With PBEsol, we obtain for Hf1 O4 Si1 (space group C2/m) a cell volume (Z = 4) of 285.5 Å³ and a volume per atom of 11.90 Å³.